Simulation summary

Crystal & Space group & Functional & Total spin moment per formula unit [μB] \\
\hline
SrBiO2I & Cmcm & r²SCAN & 0.00 \\